Simulation summary

Task: estimate the r²SCAN result for tetragonal CuNi₄O₅ (copper nickel oxide) [No. 87].
Answer: cell volume 182.0 Å³ and number of atoms in the cell 20

Task: estimate the PET-OMat-S (machine-learned potential) result for orthorhombic GeMgSe₂ [No. 36].
Answer: unit cell volume (16 atoms) 423.1 Å³

Task: estimate the r²SCAN result for trigonal ScHf₁₅Ti₁₆Al₁₆ intermetallic [No. 164].
Answer: unit cell volume 871.7 Å³ and number of atoms in the cell 48

Task: estimate the MACE-MPA-0+D3(BJ) (machine-learned potential) result for monoclinic CaOBr [No. 12].
Answer: cell volume 260.5 Å³ and number of atoms in the cell 12